HSE predicts that La₂HfO₅ (Pnma, orthorhombic) has a ΔH_f of -3.6 eV per atom.

r²SCAN predicts that HfVCo (Amm2, orthorhombic) has a shortest V–Co bond length of 2.40 Å, a smallest vanadium–vanadium separation d_min of 2.40 Å and a shortest Hf–Co bond length of 2.81 Å.

HSE12 predicts that PtAu₅ (C2/m, monoclinic) has a density of states within about 0.2 eV of the Fermi energy of 0.232 states/eV per atom.

r²SCAN predicts that Sc₂Ru₃Sn₅ (I-43m, cubic) has a volume-normalised absorption cross-section of a small spherical particle in water over 400–700 nm of 9.4 μm²/μm³ and a volume-normalised absorption cross-section of a small spherical particle in water over 700–1350 nm of 3.5 μm²/μm³.

r2SCAN shifted to the HSE06 gap gives Na₃Sc₃ZrSe₈ (R-3m, rhombohedral) a calculated absorption onset relative to the band gap of 0.17 eV, a photon energy hν at the 10 per micron onset of direct absorption of 2.68 eV, an α_direct at λ = 589 nm of 1.6 per μm and an ideal solar cell efficiency for a 0.5 μm thick absorber with direct absorption only of 20.8 %.

r2SCAN+rVV10 gives Cs₂Sr₂USe₆ (C2/m, monoclinic) an EFG tensor eigenvalue V_zz for Cs of -8.87 ×10²¹ V/m², an EFG asymmetry parameter η at the Cs site of 0.41, a modulus of the cesium nuclear quadrupole coupling e²Qq/h of 0.736 MHz, a highest-frequency Cs NQR line of 0.155 MHz, an EFG tensor eigenvalue V_zz for Sr of 2.39 ×10²¹ V/m² and an EFG asymmetry parameter η at the Sr site of 0.00.

HSE gives the gallium–silicon complex (Ga_As–Si_As) in ZB GaAs a complex binding energy for Fermi energy at the valence band edge (energy cost of separating the pair) of 0.49 eV, a complex binding energy for Fermi energy at mid-gap (energy cost of separating the pair) of 0.05 eV, a complex binding energy for Fermi energy at the conduction band edge (energy cost of separating the pair) of -0.55 eV and a complex binding energy for neutral defects (energy cost of separating the pair) of 0.60 eV.

r²SCAN gives Sr₂Ir₂GaSi (P4mm, tetragonal) (constrained to the Sr₂Ir₂GaGe lattice) a basal-plane ρ_e-ph at 300 K of 36.08 μΩ-cm, a phonon-limited resistivity along the c axis at 300 K of 29.11 μΩ-cm, a λ of 0.268 and an electron mean free path at 300 K of 7.097 nm.

r²SCAN gives CaCrP₂O₇ (P-1, triclinic) (remark: not the ground state) a largest atomic spin magnetic moment of 3.281 μB.

r2SCAN+rVV10 predicts that Ba₃BeZr₆Cl₁₈ (R-3c, rhombohedral) has an energy above the ground-state hull of 5 meV per atom, a cohesive energy E_c of 4.80 eV per atom and a crystal density of 3.77 g/cm3.

r2SCAN+U predicts that Sr₂NiRhO₅ (Cc, monoclinic) has an energy above the ground-state hull of 107 meV per atom and a crystal density of 5.95 g/cm3.

LAK gives rock salt InAs (Fm-3m, cubic) (pressurized to 3 GPa) a density of states within about 0.2 eV of the Fermi energy of 0.534 states/eV per atom and a Fermi-surface average of v_F of 7.507 10⁵ m/s.

r²SCAN predicts that AuRh₂Se₄ (Fd-3m, cubic) has a Fermi-level density of states g(E_F) in the presence of SOC of 0.58 per eV per atom.

r2SCAN+rVV10 predicts that Li₂BaTe₂ (P-3m1, trigonal) has a bulk elastic modulus of 29 GPa.

r2SCAN with HSE06 band edges predicts that a sulfur atom occupying a fluorine lattice site in Sr₃B₆O₁₁F₂ (P2₁, monoclinic) (crystallographic site 2a located at 0.37, 0.92, 0.39) has a (0/-) defect level above the top of the valence band of 2.90 eV and a (0/-) defect level below the bottom of the conduction band of 4.34 eV.

r2SCAN shifted to the HSE06 gap + spin-orbit coupling gives Rb₂AcBiSe₄ (P2/m, monoclinic) a calculated absorption onset relative to the band gap of 0.21 eV, a photon energy hν at the 10 per micron onset of direct absorption of 2.42 eV, an α_direct at λ = 589 nm of 1.0 per μm and an ideal solar cell efficiency for a 0.5 μm thick absorber with direct absorption only of 18.2 %.

r2SCAN+rVV10 gives BaCaMgAs₂ (Cmc2₁, orthorhombic) (600 K) a 50% thermal conductivity accumulation frequency of 44 cm^-1 and a 90% thermal conductivity accumulation frequency of 130 cm^-1.

GGA-PBEsol gives La₂Pt₂Hg (Immm, orthorhombic) a volume per atom of 23 Å³/atom.

r²SCAN gives Sc₅Ga₂Sn₂ (Cmce, orthorhombic) a width of the hyperbolic frequency range of 0.00 eV and an average imaginary part of the interband relative permittivity (800–2500 nm) of 37.

r²SCAN gives CaLaCu (Cmcm) a modulus of the lanthanum nuclear quadrupole coupling e²Qq/h of 39.4 MHz, a highest-frequency La NQR line of 8.44 MHz, an EFG tensor eigenvalue V_zz for Cu of 5.47 ×10²¹ V/m², an EFG asymmetry parameter η at the Cu site of 0.20, a modulus of the copper nuclear quadrupole coupling e²Qq/h of 29.1 MHz and a highest-frequency Cu NQR line of 14.7 MHz.

r²SCAN gives Hf₂Fe₃Ge (P6₃/mmc, hexagonal) a smallest iron–iron separation d_min of 2.41 Å, a shortest Fe–Ge bond length of 2.53 Å and a shortest Hf–Fe bond length of 2.91 Å.

HSE06 + spin-orbit coupling predicts that CuSiAsS (R3m, rhombohedral) has an intrinsic electrical conductivity in the a direction divided by the relaxation time at 600 K of 0.00099 ×10¹⁸ per Ω m s, an intrinsic electrical conductivity in the a direction divided by the relaxation time at 900 K of 0.046 ×10¹⁸ per Ω m s, an intrinsic σ/τ along c at 600 K of 0.00034 ×10¹⁸ per Ω m s and an intrinsic σ/τ along c at 900 K of 0.014 ×10¹⁸ per Ω m s.

r²SCAN gives Y3Si3O10F (P21/c) a shortest Si–O bond length of 1.61 Å, a shortest Y–O bond length of 2.22 Å and a shortest Y–F bond length of 2.24 Å.

r2SCAN0 predicts that ZnPdF₆ (R-3, rhombohedral) has a net magnetic moment μ of 0.0 μ_B/atom.